AcBaSiO$_3$N (space group No. 14)
functional: HSE06
computed lowest direct bandgap: 4.21 eV

Li3SbS4 (space group I-42m)
functional: r2SCAN
average Bader charge of Li: 0.89 e
average Bader charge of Sb: 1.70 e
average Bader charge of S: -1.09 e

rubidium copper platinum selenide (RbCuPtSe$_3$) (space group No. 11)
functional: r2SCAN+rVV10
V$_{zz}$(Rb): -3.32 ×10²¹ V/m²
η of the EFG at Rb: 0.85
magnitude of the Rb quadrupole coupling constant: 10.7 MHz
frequency of the uppermost Rb NQR line: 5.97 MHz
V$_{zz}$(Cu): -1.83 ×10²¹ V/m²
η of the EFG at Cu: 0.82

Mn2FeGa (space group P4/mmm)
functional: MACE-MPA-0 (machine-learned potential)
remark: without LO-TO splitting
top zone-centre optical mode: 233 1/cm